First-principles data

With DFT (r2SCAN), we obtain for ScRhGe (P4/nmm) a field gradient Vzz (Sc) of -2.32 ×10²¹ V/m², a field gradient's asymmetry (Sc) of 0.00, a quadrupole coupling size (Sc) of 12.4 MHz, a highest NQR line (Sc) of 2.65 MHz, a field gradient Vzz (Rh) of -0.32 ×10²¹ V/m² and a field gradient's asymmetry (Rh) of 0.00.
Calculations on La3IrPd (P-1) with DFT (r2SCAN) yield a field gradient Vzz (Pd) of 9.45 ×10²¹ V/m², a field gradient's asymmetry (Pd) of 0.58, a quadrupole coupling size (Pd) of 151 MHz and a highest NQR line (Pd) of 42.7 MHz.
With DFT (r2SCAN), we obtain for BaAgCrSe3 (P21/m) a field gradient Vzz (Cr) of -1.31 ×10²¹ V/m², a field gradient's asymmetry (Cr) of 0.49, a quadrupole coupling size (Cr) of 4.76 MHz and a highest NQR line (Cr) of 2.47 MHz.
Calculations on Li3SmTe3 (R-3) with r2SCAN+rVV10 yield a field gradient Vzz (Li) of -0.019 ×10²¹ V/m², a field gradient's asymmetry (Li) of 0.45, a quadrupole coupling size (Li) of 0.018 MHz, a highest NQR line (Li) of 0.010 MHz, a field gradient Vzz (Te) of -4.27 ×10²¹ V/m² and a field gradient's asymmetry (Te) of 0.81.